With DFT-r2SCAN, we obtain for LaAuSi [P-6m2, No. 187] a CIE 1976 lightness of 68, an a* of -5, a CIELAB yellow-blue coordinate b* of 1 and a CIELAB chroma C* of 5. Calculations on YTiAl4 [F-43m, No. 216] with DFT-r2SCAN yield a CIE 1976 lightness of 81, an a* of -1, a CIELAB yellow-blue coordinate b* of 2 and a CIELAB chroma C* of 2.